triclinic Au1 La1 O6 Se1 (P-1) by r²SCAN+rVV10 → volume of the unit cell (18 atoms) 274.0 Å³
cubic Bi4Ti3O12 (bismuth titanate) (I-43d) by r²SCAN+U → conventional cell volume 1261 Å³, number of formula units Z 4
PdPt3Ge4 (Pm) by PET-OMat-S (machine-learned potential) → cell volume V 134.4 Å³, number of atoms in the cell 8
rhombohedral Al2 Ga2 In3 P7 (R3m) by HSE03 → volume of the conventional unit cell (hexagonal axes) 953.0 Å³, number of atoms in the cell 42
WBe2C2 (P63/mmc) by r2SCAN → unit cell volume (Z = 4) 162.0 Å³
Hf2TiZr6Ag3 (Cmmm) by SevenNet-l3i5 (machine-learned potential) → unit cell volume (24 atoms) 507.5 Å³, volume per atom 21.14 Å³
Li2Pd2PtO7 (C2/m) by r2SCAN → cell volume 525.6 Å³, number of formula units Z 4, volume per atom 10.95 Å³
orthorhombic Ge2 Pd5 Y1 (Immm) by r2SCAN → unit cell volume 272.5 Å³, number of atoms in the cell 16, volume per atom 17.03 Å³